r2SCAN meta-GGA gives TaW3 in Fm-3m a theoretical density of 18.65 g cm⁻³, a decomposition energy ΔE$_d$ (compound minus competing phases) of 6 meV per atom, a cohesive energy per atom of 8.06 eV per atom and a DOS at E$_F$ of 0.40 per eV per atom.
r2SCAN+U gives Zn$_8$Fe$_2$O$_{11}$ in P2, #3 a theoretical density of 5.48 g cm⁻³ and a decomposition energy ΔE$_d$ (compound minus competing phases) of 115 meV per atom.